Calculated properties

When Hf2Fe5B4 (space group Fmmm) is calculated with r2SCAN, the unit cell volume (Z = 4) is 469.5 Å³.

We ran r2SCAN on N6 Ta1 Y5 (space group C2/m, No. 12) and found that its unit cell volume is 327.4 Å³ and its number of formula units Z is 2.

We ran PBEsol on Cd5SeTe4 (space group Imm2) and found that its volume of the conventional unit cell is 657.3 Å³ and its number of atoms in the cell is 20.

When Ag1 Al1 Ga1 Na1 O4 (space group P2/m, No. 10) is calculated with r²SCAN+rVV10, the unit cell volume (Z = 2) is 168.8 Å³.

We ran r2SCAN on Mo3Ga3B (space group Imm2) and found that its unit cell volume (14 atoms) is 193.6 Å³ and its volume per atom is 13.83 Å³.

We ran LDA on Ti4CN (space group P2/c) and found that its unit cell volume (12 atoms) is 149.3 Å³.

We ran LDA on Ge1 Si1 (space group P-3m1, No. 164) and found that its unit cell volume is 83.57 Å³ and its number of atoms in the cell is 4.

We ran HSE06 on InAl2P3 (space group Cmc21) and found that its cell volume is 529.2 Å³ and its number of atoms in the cell is 24.

We ran PET-OMAD-S (machine-learned potential) on Cu1 Ta4 (space group Fmmm, No. 69) and found that its cell volume V (Z = 4) is 330.1 Å³ and its volume per atom is 16.50 Å³.

We ran HSEsol on Ga1 In1 O2 (space group Ima2, No. 46) and found that its cell volume is 228.3 Å³ and its number of formula units Z is 4.

We ran LDA on Ag1 Cu1 Rh1 Si1 (space group F-43m, No. 216) and found that its unit cell volume is 208.3 Å³, its number of formula units Z is 4 and its volume per atom is 13.02 Å³.

We ran PET-MAD-S 1.6 (machine-learned potential) on low-temperature argyrodite Ag8SnSe6 and found that its unit-cell volume (Z = 2) is 699.3 Å³.